Computed values

R-Nb2O5 by PET-OMat-S+D3(BJ) (machine-learned potential) → unit-cell volume 202.6 Å³, number of atoms in the cell 14
L11 PtCu [R-3m] by PET-OMAD-S (machine-learned potential) → conventional cell volume (hexagonal axes, Z = 3) 80.27 Å³
Br1 Cs1 O3 [R3m] by MACE-MPA-0 (machine-learned potential) → unit cell volume (hexagonal axes, Z = 3) 335.7 Å³
Sr5Ca3Si4 [Pm] by DFT (r2SCAN) → unit-cell volume 372.0 Å³, number of formula units Z 1
ordered Ba1.5Ca0.5Ti2O5 [I4/mmm] by MACE-MPA-0 (machine-learned potential) → cell volume 526.5 Å³, number of atoms in the cell 36
B1 Se1 V1 [R-3m] by rVV10 → unit cell volume (hexagonal axes) 244.9 Å³, number of formula units Z 6
Cu1 K2 Rb1 S2 [C2/c] by r2SCAN+rVV10 → unit cell volume (24 atoms) 742.8 Å³, volume per atom 30.95 Å³
Cl1 H1 Na2 O1 [P4mm] by optB88-vdW → cell volume V 77.99 Å³, number of atoms in the cell 5
F5 H1 P2 [P1] by r2SCAN+D4 → volume of the unit cell 122.6 Å³, number of atoms in the cell 8
La1 Li2 [Fd-3m] by WC → unit-cell volume 605.8 Å³, number of formula units Z 8, volume per atom 25.24 Å³
Ag1 Bi1 Ca2 Te4 [P2/m] by DFT-PBEsol → unit cell volume 241.0 Å³, number of formula units Z 1
F5 K1 Ti1 [Immm] by DFT (LDA) → conventional cell volume 235.2 Å³, number of formula units Z 2
TbFeNi2Sn2 [Amm2] by DFT-PBE → unit cell volume 641.2 Å³, number of formula units Z 6
C3 Hf2 N1 Zr2 [R-3m] by rev-vdW-DF2 → unit cell volume (hexagonal axes, Z = 3) 299.6 Å³
Ag1 P1 S3 [C2/m] by DFT-PBE → conventional cell volume (Z = 4) 504.8 Å³, volume per atom 25.24 Å³
Br1 Cl1 [P2] by r2SCAN+rVV10 → volume of the unit cell (Z = 7) 454.4 Å³
Al16 Ru7 Sc6 [Fm-3m] by r2SCAN+rVV10 → cell volume V 1857 Å³, number of atoms in the cell 116
Ni2 Os1 Si1 [Fm-3m] by DFT (r2SCAN) → volume of the unit cell 188.0 Å³, number of atoms in the cell 16
LiRuIn2 [Fm-3m] by DFT (r2SCAN) → unit-cell volume (16 atoms) 270.1 Å³
Cd2 Mg2 Se5 Te3 Zn4 [Pm] by DFT (r2SCAN) → unit cell volume 438.6 Å³, number of formula units Z 1, volume per atom 27.41 Å³
F2 Mg1 O10 Si4 V2 [C2/m] by DFT (r2SCAN) → unit-cell volume 464.7 Å³, number of atoms in the cell 38, volume per atom 12.23 Å³
ordered Nb0.5Ta0.5Si [Pmm2] by DFT-PBEsol → unit-cell volume (4 atoms) 62.52 Å³
Ba2DyBiO6 [R-3] by hybrid DFT (HSE06) → unit cell volume (hexagonal axes) 471.9 Å³, number of formula units Z 3, volume per atom 15.73 Å³
Ca1 F6 Te1 [Fm-3m] by r2SCAN+rVV10 → volume of the unit cell (32 atoms) 643.8 Å³
Be2 Gd2 O5 [C2/c] by DFT (r2SCAN) → cell volume (36 atoms) 377.6 Å³
Cu4 Ge1 [P4/nbm] by HSEsol → cell volume 132.6 Å³, number of formula units Z 2
Mg1 Sb2 [Immm] by PET-MAD-S 1.6 (machine-learned potential) → cell volume V 314.3 Å³, number of formula units Z 4
Co1 Ni1 Pd1 [P3m1] by SevenNet-0 (machine-learned potential) → unit-cell volume (3 atoms) 37.94 Å³, volume per atom 12.65 Å³
Cd2 Hg1 La1 Si1 [I4mm] by hybrid DFT (HSE06) → unit-cell volume (10 atoms) 234.1 Å³, volume per atom 23.41 Å³
Li2MgHfNb2W3O18 [P3] by hybrid DFT (HSE06) → cell volume V (27 atoms) 321.0 Å³
Hg2I2ClF [Cm] by r2SCAN+rVV10 → unit cell volume 370.2 Å³, number of formula units Z 2, volume per atom 30.85 Å³
Sc2InSb [R-3m] by DFT (r2SCAN) → cell volume (hexagonal axes) 307.8 Å³, number of formula units Z 3